Calculated properties

HSE06+D3 run on SnSb2Se (R3m) finished: unit cell volume (hexagonal axes) = 331.9 Å³, number of atoms in the cell = 12
HSE run on NaTbO2 (I41/amd) finished: unit cell volume = 221.1 Å³, number of atoms in the cell = 16, volume per atom = 13.82 Å³
GGA-PBEsol run on IrRu (#12) finished: unit cell volume (Z = 4) = 109.6 Å³
r²SCAN run on Sc39SrO5N35 (#83) finished: unit cell volume = 916.0 Å³, number of atoms in the cell = 80
r²SCAN run on GaIr4W2V (#25) finished: unit cell volume = 116.0 Å³, number of formula units Z = 1
r²SCAN run on W2AlInO8 (#164) finished: unit cell volume (12 atoms) = 196.0 Å³
r²SCAN run on GaBiO4 (#65) finished: unit cell volume = 141.0 Å³, number of atoms in the cell = 12
r²SCAN run on ZrK2Se3 (#36) finished: unit cell volume = 787.9 Å³, number of formula units Z = 4, volume per atom = 32.83 Å³